Computed values

| crystal | space group | method | remark | result |
|---|---|---|---|---|
| Bi2VSbO8 | I-4 | DFT (LDA) | - | unit cell volume 306.4 Å³; number of formula units Z 2 |
| La6P3As2Bi | C2/m | PET-OMat-S (machine-learned potential) | - | unit cell volume 714.6 Å³; number of atoms in the cell 24 |
| TmAuIn | P-62m | DFT-r2SCAN | - | unit cell volume (Z = 3) 197.8 Å³ |
| Sc3Sb2Se | Immm | DFT-r2SCAN | - | unit cell volume 285.4 Å³; number of formula units Z 2 |
| Cr2RhO4 | Fd-3m | r2SCAN+U | - | unit cell volume (Z = 8) 620.5 Å³; volume per atom 11.08 Å³ |
| Cd2SSe | C2 | DFT (LDA) | - | unit cell volume 829.1 Å³; number of formula units Z 8 |
| Rb2ThO3 | C2/m | DFT-PBE | - | unit cell volume (24 atoms) 498.0 Å³ |
| Ga2B2N3P | Cm | PET-MAD-S 1.6 (machine-learned potential) | - | unit cell volume (Z = 2) 162.9 Å³; volume per atom 10.18 Å³ |
| Li2AuCl | Fm-3m | DFT-HSE06 | - | unit cell volume 295.7 Å³; number of atoms in the cell 16 |
| TiNi3Au2 | R3m | DFT-r2SCAN | - | unit cell volume (hexagonal axes) 246.4 Å³; number of formula units Z 3 |
| TiTlBr6 | R-3 | SevenNet-l3i5 (machine-learned potential) | - | unit cell volume (hexagonal axes, Z = 3) 867.1 Å³; volume per atom 36.13 Å³ |
| Lu2InSe | R-3m | MS-PBEl | - | unit cell volume (hexagonal axes) 294.6 Å³; number of formula units Z 3 |
| InGaY2N4 | R3m | r2SCAN+rVV10+SOC | - | unit cell volume (hexagonal axes) 377.4 Å³; number of formula units Z 3 |
| Ba2Ca2ZnCd | Amm2 | DFT (LDA) | doubtful: it relaxed to a cell whose proportions differ from the given one's by over 8% | unit cell volume 395.0 Å³; number of formula units Z 2 |
| ScAu2 | I4/mmm | MACE-MPA-0 (machine-learned potential) | - | unit cell volume (Z = 2) 112.9 Å³ |
| Ge3Si2C | Imm2 | DFT-r2SCAN | - | unit cell volume 211.4 Å³; number of formula units Z 2; volume per atom 17.61 Å³ |
| K3RbSeTe4 | Imm2 | PET-OMat-S (machine-learned potential) | - | unit cell volume 1586 Å³; number of atoms in the cell 36 |
| Al7P2As3Bi2 | R3m | DFT-r2SCAN | - | unit cell volume (hexagonal axes) 1030 Å³; number of atoms in the cell 42; volume per atom 24.53 Å³ |
| CdBeSeTe | P3m1 | DFT-PBEsol | - | unit cell volume (Z = 2) 200.4 Å³; volume per atom 25.05 Å³ |
| Mg6Ga5Sn | Immm | DFT-r2SCAN | - | unit cell volume 462.2 Å³; number of formula units Z 2 |
| Mg2In2I3BrCl2 | Fmmm | TPSSh | - | unit cell volume 1269 Å³; number of formula units Z 4 |
| YPbS2 | P4/mmm | MS2 | - | unit cell volume 94.37 Å³; number of atoms in the cell 4; volume per atom 23.59 Å³ |
| Ta4W4SiCN4 | C222 | MACE-MPA-0 (machine-learned potential) | - | unit cell volume 344.4 Å³; number of formula units Z 2 |
| cesium fluoroborate | I41/amd | r2SCAN0 | - | unit cell volume 405.4 Å³; number of formula units Z 4; volume per atom 16.89 Å³ |
| W2Si3Ge | Amm2 | DFT-PBEsol | - | unit cell volume 165.5 Å³; number of formula units Z 2 |
| NaYAsBr | P4/mmm | DFT-PBEsol | - | unit cell volume 97.70 Å³; number of atoms in the cell 4 |
| SrInCrO4 | Pnma | PBE+U | - | unit cell volume (28 atoms) 455.6 Å³ |
| La3CuCl3 | I4132 | r2SCAN+rVV10 | - | unit cell volume (56 atoms) 1623 Å³ |
| Pt12In3Ga | P4/mmm | DFT-r2SCAN | - | unit cell volume 253.8 Å³; number of formula units Z 1; volume per atom 15.86 Å³ |
| hcp Ni | P63/mmc | EAM (force field) | - | unit cell volume 21.46 Å³; number of atoms in the cell 2 |
| YScAl2N4 | R-3m | PET-OMAD-S (machine-learned potential) | - | unit cell volume (hexagonal axes) 502.6 Å³; number of formula units Z 6 |
| MoSi2-type OsAl2 | - | DFT (LDA) | - | unit cell volume (6 atoms) 80.95 Å³ |